DFT results

Compound, Symmetry, Theory, V/N [Å3/atom]
orthorhombic Sr2GeSi, Amm2, DFT-r2SCAN, 28.2
cubic Ca4Ta6O19, I23, DFT-HSE06, 13.7